DFT-PBEsol run on rhombohedral ordered In0.5Al0.5N (R3m, No. 160) finished: bulk modulus K = 162 GPa
DFT-PBEsol run on rhombohedral ordered Sc0.5Al0.5N (R3m, No. 160) finished: bulk modulus K = 166 GPa